{"formula": "TiTaWRu (110)", "sg": "P4mm, no. 99", "case": "thickness t = 17.7 Å", "xc": "DFT-r2SCAN", "DOS within ~0.2 eV of EF [states/eV per atom]": 0.742}
{"formula": "YMg2Rh3", "sg": "P-3m1, no. 164", "xc": "DFT-r2SCAN", "real part of the dielectric function at 633 nm": -4.1, "Im(ε) at 633 nm": 17}
{"formula": "monoclinic zirconia", "case": "complex formed by interstitial hydrogen and a substitutional chlorine impurity at the oxygen site", "xc": "PBE0", "remark": "at or just beyond a band edge in HSE06", "(-1/-2) level relative to the valence band maximum [eV]": 5.63, "(-1/-2) level's depth below the conduction band minimum [eV]": 0.34}
{"formula": "nitinol (TiNi)", "sg": "P-3, no. 147", "xc": "DFT-r2SCAN", "ρ × λ (worst axis) [×10⁻¹⁶ Ω m²]": 24.7}
{"formula": "Sc3TiNi4", "sg": "P4/mmm, no. 123", "xc": "DFT-r2SCAN", "mean imaginary dielectric constant ε₂ due to interband transitions at wavelengths of 800 to 2500 nm": 26}
{"formula": "C2H4O2", "sg": "Pna21", "xc": "HSE06+D3(BJ)", "computed energy band gap [eV]": 7.20}
{"formula": "ZrFe4Ge2", "sg": "Pnnm, no. 58", "xc": "DFT-r2SCAN", "magnitude of e²qQ/h at the Ge site [MHz]": 9.52, "highest nuclear quadrupole resonance frequency of germanium [MHz]": 1.52}
{"formula": "Ir7Al", "sg": "Fm-3m, no. 225", "xc": "GFN1-xTB (tight binding)", "lowest optical-branch frequency at the BZ center (negative for an imaginary mode) [cm-1]": 72.57}